Q: What does PBEsol give for AuHf4S8 (#216)?
A: The cell volume is 1121 Å³ and the number of formula units Z is 4.

Task: estimate the r2SCAN result for Nb6Sr3Cl2F18 (#164).
Answer: cell volume (Z = 1) 474.4 Å³

Q: What does r2SCAN give for Al9Ni4Ca2Si5 (#164)?
A: The cell volume is 339.8 Å³, the number of formula units Z is 1 and the volume per atom is 16.99 Å³.

Task: estimate the HSE06+D3 result for C10H6Te2 (#2).
Answer: cell volume 473.7 Å³, number of atoms in the cell 36 and volume per atom 13.16 Å³